Calculated properties

formula	space group	theory	volume-normalised absorption cross-section of a small spherical particle in water over 400–700 nm [μm²/μm³]	volume-normalised absorption cross-section of a small spherical particle in water over 700–1350 nm [μm²/μm³]
Ir1 La2 O2 P2 Rh1	P-4m2, No. 115	r²SCAN	11	9.2
Co1 W1	P63/mmc, No. 194	r²SCAN	8.8	3.1